Computed values

- AlSb/Hg0.3125Zn0.6875Se0.125Te0.875 on InAs(110): HSE06+SOC VBO (AlSb − Hg<sub>0.3125</sub>Zn<sub>0.6875</sub>Se<sub>0.125</sub>Te<sub>0.875</sub>) 0.219 eV, calculated E<sub>g</sub>(AlSb) 1.362 eV, calculated E<sub>g</sub>(Hg<sub>0.3125</sub>Zn<sub>0.6875</sub>Se<sub>0.125</sub>Te<sub>0.875</sub>) 1.022 eV
- ZnO/Mg0.0625Zn0.9375O on ZnO(0001): HSE06+SOC (remark: this method failed a lab check: barrier for holes) VBO (ZnO − Mg<sub>0.0625</sub>Zn<sub>0.9375</sub>O) 0.0384 eV